Computed values

[TPSS] hexagonal Mo3NbSe8 (space group P-6m2), substitutional S on the Se site (site 2 of 4), 1 in 24: DOS within ~0.4 eV of EF = 0.227 states/eV per atom
[OFR2] Al3B5N5As3 (space group P3m1): DOS within ~0.4 eV of EF = 0.283 states/eV per atom
[HSE06] tetragonal AgCRuY2 (space group P4/mmm), substitutional La on the Y site, 1 in 12: DOS within ~0.4 eV of EF = 0.372 states/eV per atom
[vdW-DF-cx] monoclinic GaSnY6Zn4 (space group C2/m): DOS within ~0.4 eV of EF = 0.701 states/eV per atom
[r2SCAN] monoclinic Co3NiRu2 (space group Pm): DOS within ~0.4 eV of EF = 1.033 states/eV per atom, spin polarization around the Fermi energy = -27.45 %, max. atomic spin moment ms = 1.935 Bohr magnetons
[optB88-vdW] hexagonal Al2C (space group P63/mmc), substitutional Hg on the Al site, 1 in 36: DOS within ~0.4 eV of EF = 0.084 states/eV per atom
[r2SCAN] VPt14Ni (space group P4/mmm), neutral Pt vacancy (site 5 of 5), 32-atom cell (remark: doubtful): DOS within ~0.4 eV of EF = 1.089 states/eV per atom, total magnetic moment per cell = 5.348 Bohr magnetons
[PBEsol] rhombohedral AlAs4Ga6N3 (space group R3m), on the lattice of Ga6AlN3P4: DOS within ~0.4 eV of EF = 0.097 states/eV per atom
[rVV10] monoclinic Pt2SSe2Te (space group Cm): DOS within ~0.4 eV of EF = 0.289 states/eV per atom
[r2SCAN+rVV10] Sr2Hg4In2BiSb (space group Cm): DOS within ~0.4 eV of EF = 0.265 states/eV per atom
[PBEsol] Zr4RhGa (space group P4/mcc), on the lattice of Zr4CoGa: DOS within ~0.4 eV of EF = 1.156 states/eV per atom
[TM] tetragonal AgAuPt6 (space group P4/mmm), 3 + 3 superlattice: DOS within ~0.4 eV of EF = 0.988 states/eV per atom
[OFR2] hexagonal AlB2 (aluminum diboride) (space group P6/mmm): DOS within ~0.4 eV of EF = 0.129 states/eV per atom
[AM05] full-Heusler HfNi2Sn (space group Fm-3m): DOS within ~0.4 eV of EF = 0.573 states/eV per atom
[optB88-vdW] triclinic C6Si3SnTa2 (space group P1): DOS within ~0.4 eV of EF = 0.272 states/eV per atom
[HSE06] trigonal CGaMnV (space group P-3m1), neutral interstitial N atom, 32-atom cell: DOS within ~0.4 eV of EF = 0.333 states/eV per atom, spin polarization around the Fermi energy = 9.15 %, max. atomic spin moment ms = 2.971 Bohr magnetons